DFT results

[r²SCAN+rVV10] trigonal Br₆KNaTe (space group P312, no. 149): m*_DOS (electrons) = 3.2 m_e, effective conduction band density of states (300 K) = 1.4e+20 per cm³, energy of the next conduction band above the lowest one = 0.13 eV, hole effective mass = 5.3 m_e, hole density-of-states effective mass = 6.8 m_e, effective density of states for holes at T = 300 K = 4.5e+20 per cm³
[PBEsol] monoclinic S₂SeSi₂ (space group Cc, no. 9), at the lattice parameters of Ge₂SeS₂: static dielectric constant κ = 8.0
[r2SCAN] trigonal BiF₆HgRb (space group P312, no. 149): computed min. direct gap (incl. SOC) = 3.68 eV
[HSE06] monoclinic B₄Ba₂O₁₁Sc₂ (space group C2/c, no. 15), missing O atom, 8f site at (0.01, 0.22, 1.0) (remark: further charges may be stable): transition level (0/2+) above Ev = 3.64 eV, transition level (0/2+) below Ec = 1.67 eV